First-principles data

Sr2PtScO6 [C2/m]; r2SCAN meta-GGA; average platinum spin moment with its induced spin polarisation included: 0.96 Bohr magnetons
V(CO3)2 [P21/c]; r²SCAN+U; average vanadium spin moment with its induced spin polarisation included: 1 Bohr magnetons
PdHfF6 [R-3]; r2SCAN meta-GGA; average palladium spin moment with its induced spin polarisation included: 2 Bohr magnetons
BiFeO4 [Cmmm]; r2SCAN meta-GGA; average iron spin moment with its induced spin polarisation included: 4.81 Bohr magnetons
Ag2MnCr2S6 [C2/m, monoclinic]; r2SCAN meta-GGA; average manganese spin moment with its induced spin polarisation included: 3 Bohr magnetons; average chromium spin moment with its induced spin polarisation included: 3 Bohr magnetons
Rb2MgVF6 [Fm-3m]; r²SCAN+U; average vanadium spin moment with its induced spin polarisation included: 3 Bohr magnetons
AcScIrO6 [P312, trigonal]; r2SCAN meta-GGA; average iridium spin moment with its induced spin polarisation included: 3 Bohr magnetons
CsAgCoCl4 [P21/m, monoclinic]; r²SCAN+U+rVV10; average cobalt spin moment with its induced spin polarisation included: 3 Bohr magnetons
Fr2NaMoBr6 [Fm-3m, cubic]; r²SCAN+U+rVV10; average molybdenum spin moment with its induced spin polarisation included: 3 Bohr magnetons
Ho2CuB4O10 [P21/c]; r²SCAN+U; average copper spin moment with its induced spin polarisation included: 1 Bohr magnetons
BiCoOsO6 [P312, trigonal]; r2SCAN meta-GGA; average osmium spin moment with its induced spin polarisation included: 1.98 Bohr magnetons
MgFeO(PO4) [Cc, monoclinic]; r²SCAN+U; average iron spin moment with its induced spin polarisation included: 5 Bohr magnetons
ZnFe2Cl8 [C2/m, monoclinic]; r²SCAN+U+rVV10; average iron spin moment with its induced spin polarisation included: 5 Bohr magnetons
HfZr3Co2 [Fmm2, orthorhombic]; r2SCAN meta-GGA; average cobalt spin moment with its induced spin polarisation included: 0.60 Bohr magnetons
AgPdGaF6 [P42nm, tetragonal]; r2SCAN meta-GGA; average palladium spin moment with its induced spin polarisation included: 2 Bohr magnetons
urusovite (CuAlO(AsO4)); r2SCAN meta-GGA; average copper spin moment with its induced spin polarisation included: 1 Bohr magnetons